Simulation summary

RbInSnF6 in P312 was studied in r2SCAN, where its basal-plane hole effective mass equals 3.7 m_e and its c-axis hole effective mass equals 42 m_e. CuY4Te2Se in P2/m was studied in r²SCAN+rVV10, where its absorption cross section per particle volume (C_abs/V) for a small sphere immersed in water, 400 to 700 nm equals 17 μm²/μm³ and its absorption cross section per particle volume (C_abs/V) for a small sphere immersed in water, 700 to 1350 nm equals 13 μm²/μm³.